Computed values

* tetragonal ZrCd(101) slab [#129], film 8.7 angstroms in thickness: r2SCAN meta-GGA D(E) averaged from about 0.2 eV below to about 0.2 eV above E_F 0.942 states/eV per atom
* As2Ga2S3Te3 [R3m], -1% biaxial strain in the (0001) plane: TM (remark: doubtful: the average over energy may be far from the value at the Fermi level itself, and can even change the other way) D(E) averaged from about 0.2 eV below to about 0.2 eV above E_F 0.161 states/eV per atom
* tetragonal CaScSe2 [#123], fixed CaYSe2 cell: SCAN+rVV10 D(E) averaged from about 0.2 eV below to about 0.2 eV above E_F 0.474 states/eV per atom, mean Fermi speed 5.036 10⁵ m/s
* NiInSn [I4/mmm], on the lattice of NiAuSn: r2SCAN+rVV10 D(E) averaged from about 0.2 eV below to about 0.2 eV above E_F 0.308 states/eV per atom